SnTa2Te6 [#12] by DFT (LDA) → volume of the unit cell (18 atoms) 490.8 Å³
carbon [#227] by MS0 → conventional cell volume 44.97 Å³, number of atoms in the cell 8, volume per atom 5.622 Å³
HfGa2 [Cmcm] by DFT-PBEsol → unit-cell volume 208.9 Å³, number of atoms in the cell 12, volume per atom 17.41 Å³
Mg2Cd2SeTe3 [#156] by DFT-r2SCAN → unit cell volume (8 atoms) 261.3 Å³
MoRb3F7 [#8] by r²SCAN+U → unit-cell volume (Z = 2) 401.7 Å³
Sc2YN3 [#164] by PET-OMat-S (machine-learned potential) → conventional cell volume 75.48 Å³, number of formula units Z 1, volume per atom 12.58 Å³
CsGeSbI6 [#149] by PBE0 → unit cell volume 458.8 Å³, number of formula units Z 1
rock-salt erbium antimonide [#225] by r²SCAN+rVV10 → conventional cell volume 227.8 Å³, number of formula units Z 4
W2Mo2GeSi7 [P4mm] by r²SCAN+D3(BJ)-ATM → cell volume 161.6 Å³, number of formula units Z 1, volume per atom 13.47 Å³
CrB-type PtHf by HSE06+D3 → conventional cell volume (8 atoms) 143.3 Å³
L12 Ag3Mg [#221] by DFT-r2SCAN → volume of the unit cell 69.84 Å³, number of atoms in the cell 4
Ni2Sr3O5 [#65] by PET-OMat-S (machine-learned potential) → cell volume 284.4 Å³, number of atoms in the cell 20
In3GaNAs3 [Pmm2] by DFT-PBEsol → cell volume (Z = 1) 184.5 Å³
WK2Cl4I2 [#139] by PET-OMat-S (machine-learned potential) → volume of the conventional unit cell (Z = 2) 611.3 Å³
Al4FeMn [#123] by DFT-HSE06 → volume of the unit cell 76.71 Å³, number of formula units Z 1, volume per atom 12.78 Å³
Pb2STe [C2/m] by PET-MAD-S 1.6 (machine-learned potential) → unit cell volume 491.4 Å³, number of formula units Z 4
CsBaI3 [Pnma] by WC → cell volume (20 atoms) 947.9 Å³
TiZrHf2O8 [#21] by PBE+SOC → unit-cell volume 329.0 Å³, number of formula units Z 2
YNb3O9 [P21] by DFT-r2SCAN → unit cell volume (26 atoms) 321.9 Å³
YInSi2O7 [C2] by DFT-PBE → volume of the unit cell 282.5 Å³, number of formula units Z 2, volume per atom 12.84 Å³
Mo5Ge3C [P63/mcm] by DFT-r2SCAN → volume of the conventional unit cell 252.4 Å³, number of formula units Z 2
Se2O [C2] by optPBE-vdW (remark: doubtful: it relaxed to a cell whose proportions differ from the given one's by over 8%) → cell volume 125.2 Å³, number of atoms in the cell 6, volume per atom 20.86 Å³
CdMg2S3 [#36] by DFT-r2SCAN → cell volume 562.6 Å³, number of atoms in the cell 24, volume per atom 23.44 Å³
fcc iron by DFT-PBE (remark: not the ground state) → volume of the conventional unit cell 42.14 Å³, number of atoms in the cell 4
RuMn [#194] by DFT-PBE → cell volume V (Z = 2) 52.32 Å³
ThBaTeO6 [#188] by DFT-r2SCAN → unit cell volume 321.8 Å³, number of atoms in the cell 18
Ba2Cu2HfSe4S [Cm] by HISS → volume of the conventional unit cell 496.4 Å³, number of atoms in the cell 20
InY3O6 [#36] by DFT-r2SCAN → cell volume 550.4 Å³, number of formula units Z 4
CaMgLa4Se6 [P2/m] by PET-OMat-S (machine-learned potential) → unit cell volume (12 atoms) 324.2 Å³, volume per atom 27.02 Å³
AlAg4Au5 [#123] by DFT-r2SCAN → volume of the unit cell (10 atoms) 171.1 Å³
AlRh2Li [#225] by GAM → cell volume V 209.8 Å³, number of formula units Z 4
Pd2PrSi2 [#139] by DFT-r2SCAN → volume of the unit cell 179.0 Å³, number of formula units Z 2